First-principles data

Li$_6$NiCl$_8$ (space group Fm-3m)
functional: r2SCAN+U
total magnetic moment: 0.00 μB/formula unit

Sr$_2$InNiO$_5$ (space group Ima2)
functional: PBE+U
remark: another spin order may be lower
total magnetic moment: 1.00 μB/formula unit

Ti$_2$Co$_3$Al (space group Cmmm)
functional: r²SCAN
total magnetic moment: 2.00 μB/formula unit

TiRh3In2 (space group Cmmm)
functional: r²SCAN
total magnetic moment: 0.00 μB/formula unit

L21 MnFe$_2$Al
functional: DFT-LDA
remark: not the ground state
total magnetic moment: 2.02 μB/formula unit

ScRh5In4 (space group C2/m)
functional: r²SCAN
total magnetic moment: 0.00 μB/formula unit

SrPtGa (space group P2$_1$3)
functional: r²SCAN
total magnetic moment: 0.00 μB/formula unit

Mg$_3$Rh$_2$Sb$_4$ (space group P-3m1)
functional: r2SCAN+rVV10
total magnetic moment: 0.00 μB/formula unit

InMnRh$_2$ (space group P4/mmm)
functional: GGA-PBEsol
total magnetic moment: 4.28 μB/formula unit

Ni7Cd (space group Fm-3m)
functional: GAM
remark: another spin order may be lower
total magnetic moment: 3.87 μB/formula unit

ZnFe2B2 (space group #65)
functional: GGA-PBE
remark: another spin order may be lower
total magnetic moment: 2.12 μB/formula unit

rock-salt NbC
functional: GGA-PBE
total magnetic moment: 0.00 μB/formula unit

Tl$_2$Mg$_3$Te$_4$ (space group Ibam)
functional: r2SCAN+rVV10
total magnetic moment: 0.00 μB/formula unit

Ti$_2$Ga$_5$ (space group Cmcm)
functional: r²SCAN
total magnetic moment: 0.00 μB/formula unit

Ag3AlP2 (space group Ibam)
functional: r2SCAN+rVV10
total magnetic moment: 0.00 μB/formula unit

CrIr$_3$ (space group Pmmn)
functional: r²SCAN
total magnetic moment: 0.00 μB/formula unit

W15Mo16Bi (space group F-43m)
functional: r²SCAN
total magnetic moment: 0.00 μB/formula unit

Y2CuTiO6 (space group P21/m)
functional: r2SCAN+U
total magnetic moment: 0.00 μB/formula unit

Lu$_2$Al (space group Pnma)
functional: r2SCAN+rVV10
total magnetic moment: 0.00 μB/formula unit

K$_5$P$_3$O$_{10}$ (space group C2/c)
functional: r2SCAN+rVV10
total magnetic moment: 0.00 μB/formula unit

L21 Co$_2$FeAl
functional: WC
total magnetic moment: 4.95 μB/formula unit

SbS2 (space group Fd-3m)
functional: r2SCAN+rVV10
total magnetic moment: 0.00 μB/formula unit

Sr2WO5 (space group Pnma)
functional: r2SCANh
total magnetic moment: 0.00 μB/formula unit

KNaSn (space group P6$_3$/mmc)
functional: GGA-PBEsol
total magnetic moment: 0.00 μB/formula unit